Formula	Space group	Case	Functional	Remark	Result
Ru5Sc4Sn	P4/mmm, #123	-	DFT-r2SCAN	-	intraband plasma frequency 5.64 eV; root-mean-square Fermi velocity 6.00 ×10⁵ m/s; λ × ρ_0 10.2 ×10⁻¹⁶ Ω m²; lowest free-carrier plasma energy 3.93 eV; Drude plasma energy (maximum over directions) 6.32 eV; product of resistivity and electron mean free path along the most favourable axis 8.32 ×10⁻¹⁶ Ω m²
wurtzite GaN	P63mc	Cd on Ga's site next to a vacancy of Ga	DFT-r2SCAN	Cd_Ga–v_Ga(+2) can rearrange into a lower defect; the host may rearrange around Cd_Ga–v_Ga(+2); Cd_Ga–v_Ga(+1) can rearrange into a lower defect; the host may rearrange around Cd_Ga–v_Ga(+1); Cd_Ga–v_Ga can rearrange into a lower defect	(+/2+) CTL above the VBM -0.04 eV
MoRuV2	Fm-3m, #225	-	DFT-r2SCAN	metallic, and in good metals electrons carry most of the heat	electronic thermal conductivity κ_e at 300 K estimated using the Wiedemann-Franz law 49 W/(m·K); B/G 2.10; longitudinal sound velocity 6.85 km/s; sound velocity v_T (shear mode) 3.70 km/s; average elastic wave velocity v_m 4.13 km/s; θ_D 513 K; lower limit of lattice thermal conductivity 1.4 W/(m·K)
CdCl6KSc	P-31c, #163	-	r²SCAN+rVV10	-	potassium electric field gradient (V_zz) -0.41 ×10²¹ V/m²; EFG asymmetry (K) 0.00; magnitude of the K quadrupole coupling constant 0.593 MHz; highest ν_NQR(K) 0.296 MHz; cadmium electric field gradient (V_zz) 0.87 ×10²¹ V/m²; EFG asymmetry (Cd) 0.00
IrMnSi2	Fm-3m, #225	-	DFT-r2SCAN	-	net spin moment 0.00 Bohr magnetons per atom
Y2BiRuO8	Cmmm	-	DFT-r2SCAN	-	net spin moment 0.00 Bohr magnetons per atom
AuLi2Sb	F-43m, #216	-	LAK	-	computed E_gap 0.00 eV
C11H12N2O2	P-1, #2	-	r²SCAN+rVV10 shifted to the HSE06 gap	-	refractive index extrapolated to infinite wavelength 1.76; electronic dielectric constant 3.11; 589 nm refractive index 1.82; zero-frequency electronic birefringence Δn(0) 0.319; Δn(589 nm) 0.360; constringence 18